Calculated properties

* In2SSe, isolated sheet, two layers, parallel, S over Se: r²SCAN+D3(BJ) interlayer binding energy of the bilayer 0.151 J m-2
* H2S2Sr, isolated sheet, two layers, parallel, H over Sr: PET-OMAD-S+D3(BJ) (machine-learned potential) interlayer binding energy of the bilayer 0.293 J m-2
* SiP, sheet, two layers, parallel, P over P: vdW-DF3-opt2 interlayer binding energy of the bilayer 0.204 J m-2